Crystal & Symmetry & Method & Result \\
\hline
SnP$_2$S$_6$ & R3 & r2SCAN meta-GGA & ordinary refractive index 2.642; refractive index for light polarized along the c axis 2.165 \\
CdBeSe2 & Pmn21 & r2SCAN meta-GGA & index of refraction for a-polarized light 2.430; refractive index for light polarized along the b axis 2.544; refractive index for light polarized along the c axis 2.463 \\
Sr$_4$BiNTe & I4mm & r2SCAN meta-GGA & ordinary refractive index 2.722; refractive index for light polarized along the c axis 2.613 \\
CaAsP & C2 & r2SCAN meta-GGA & refractive index n for polarisation along θ = 56° from z, φ = 0° from x 3.030; refractive index n for polarisation along θ = 34° from z, φ = 180° from x 3.565; refractive index for light polarized along the b axis 3.718 \\